DFT results

## KCoScBr6 (space group C2, No. 5)
r²SCAN+U+rVV10 results
magnetic moment: 0.0 Bohr magnetons per atom

## Ti5C4O2 (space group C2/m, No. 12)
r2SCAN meta-GGA results
magnetic moment: 0.0 Bohr magnetons per atom

## Nb9Mn2Ge8 (space group Pnma, No. 62)
r2SCAN meta-GGA results
magnetic moment: 0.0 Bohr magnetons per atom

## Sr2CaPuO6 (space group P2_1/c, No. 14)
r2SCAN meta-GGA results
magnetic moment: 0.2 Bohr magnetons per atom

## Y2MnGa10 (space group I4/mmm)
r2SCAN meta-GGA results
magnetic moment: 0.2 Bohr magnetons per atom

## Rb2MnTeO6 (space group P-31c, No. 163)
r²SCAN+U results
magnetic moment: 0.0 Bohr magnetons per atom

## Ba7Sr8Pb(O2)16 (space group P1, No. 1)
r2SCAN meta-GGA results
magnetic moment: 0.0 Bohr magnetons per atom

## Al8Ti3N12 (space group Cm, No. 8)
r2SCAN meta-GGA results
magnetic moment: 0.0 Bohr magnetons per atom

## MgHfMn2 (space group P1, No. 1)
r2SCAN meta-GGA results
remark: the magnetic order is undecided
magnetic moment: 0.0 Bohr magnetons per atom

## MnHg3Se4 (space group P-43m), -0.5% biaxial strain in the (111) plane
r²SCAN+rVV10 results
magnetic moment: 0.6 Bohr magnetons per atom

## MgMo2Se7 (space group P2_1, No. 4)
r²SCAN+rVV10 results
magnetic moment: 0.0 Bohr magnetons per atom

## Pt5Ge (space group C2/m)
r2SCAN meta-GGA results
magnetic moment: 0.0 Bohr magnetons per atom

## BaFe12O19 (space group P6_3/mmc, No. 194)
PBE+D3 results
remark: D3 may have made this false
magnetic moment: 0.6 Bohr magnetons per atom
experimental value: saturation moment per atom 0.625 μB (M-type hexaferrite, low temperature)

## KAmBr3 (space group Cmcm, No. 63)
r²SCAN+rVV10 results
magnetic moment: 1.4 Bohr magnetons per atom

## VRh2Cu (space group Pmmn, No. 59)
r2SCAN meta-GGA results
magnetic moment: 0.0 Bohr magnetons per atom

## Ca3LaNi2 (space group C2/m, No. 12)
r2SCAN meta-GGA results
magnetic moment: 0.0 Bohr magnetons per atom